InAg3Ba4 (Pmm2, orthorhombic) by DFT (r2SCAN) -> shear modulus μ 9.7 GPa, modulus of elasticity in tension 25.5 GPa, transverse contraction ratio 0.31, calculated density 5.45 g/cc, B 22.3 GPa, universal anisotropy index A^U 0.38
Cr3GaMg2S8 (R-3m, rhombohedral) by DFT (r2SCAN) -> shear modulus μ 36.3 GPa, modulus of elasticity in tension 95.5 GPa, transverse contraction ratio 0.32, calculated density 3.31 g/cc, B 86.5 GPa, universal anisotropy index A^U 0.87
Th2Mn12P7 (P-6) by DFT (r2SCAN) -> shear modulus μ 77.1 GPa, modulus of elasticity in tension 182 GPa, transverse contraction ratio 0.18, calculated density 7.28 g/cc, B 95.4 GPa, universal anisotropy index A^U 0.10
GaInSe3 (R3m, rhombohedral) by r²SCAN+rVV10 -> shear modulus μ 19 GPa, modulus of elasticity in tension 48 GPa
RuV2B2 (P4/mbm, tetragonal) by DFT (r2SCAN) -> shear modulus μ 186 GPa, modulus of elasticity in tension 460 GPa
Sn3SbTe2 (I4mm) by r²SCAN+rVV10 -> shear modulus μ 21.1 GPa, modulus of elasticity in tension 54.3 GPa, transverse contraction ratio 0.28, calculated density 6.63 g/cc, B 40.0 GPa, universal anisotropy index A^U 3.5
In2SrGe2 (P-3m1, trigonal) by DFT (r2SCAN) -> shear modulus μ 29.5 GPa, modulus of elasticity in tension 73.5 GPa, transverse contraction ratio 0.25, calculated density 5.74 g/cc, B 47.8 GPa, universal anisotropy index A^U 0.30
Al3Pt4Y (R-3m, rhombohedral) by DFT (r2SCAN) -> shear modulus μ 68.6 GPa, modulus of elasticity in tension 178 GPa, transverse contraction ratio 0.30, calculated density 11.8 g/cc, B 142 GPa, universal anisotropy index A^U 0.29
Al12PtLa4 (Im-3m, cubic) by DFT (r2SCAN) -> shear modulus μ 62.3 GPa, modulus of elasticity in tension 148 GPa, transverse contraction ratio 0.19, calculated density 5.03 g/cc, B 78.6 GPa, universal anisotropy index A^U 0.03
Co2Fe5 (R-3m, rhombohedral) by DFT (r2SCAN) -> shear modulus μ 109 GPa, modulus of elasticity in tension 276 GPa, transverse contraction ratio 0.27, calculated density 8.19 g/cc, B 196 GPa, universal anisotropy index A^U 0.48
Mn9Au31 (P4/m) by DFT (r2SCAN) -> shear modulus μ 34.3 GPa, modulus of elasticity in tension 95.2 GPa, transverse contraction ratio 0.39, calculated density 16.1 g/cc, B 141 GPa, universal anisotropy index A^U 0.75
neodymium oxytungstate (P2/c, monoclinic) by r²SCAN+U -> shear modulus μ 69 GPa, modulus of elasticity in tension 179 GPa
Sn(OH)Cl (P-1) by r²SCAN+rVV10 -> shear modulus μ 7 GPa, modulus of elasticity in tension 16 GPa
PtRuMoTa (Pmmm, orthorhombic) by DFT (r2SCAN) -> shear modulus μ 133 GPa, modulus of elasticity in tension 345 GPa, transverse contraction ratio 0.30, calculated density 15.5 g/cc, B 284 GPa, universal anisotropy index A^U 1.0
Al4Pt3Pd (R3, rhombohedral) by DFT (r2SCAN) -> shear modulus μ 83.0 GPa, modulus of elasticity in tension 218 GPa, transverse contraction ratio 0.31, calculated density 11.5 g/cc, B 195 GPa, universal anisotropy index A^U 0.02
SnAlRh4Mg2 (P4/mmm, tetragonal) by DFT (r2SCAN) -> shear modulus μ 96.7 GPa, modulus of elasticity in tension 244 GPa, transverse contraction ratio 0.26, calculated density 8.59 g/cc, B 170 GPa, universal anisotropy index A^U 0.03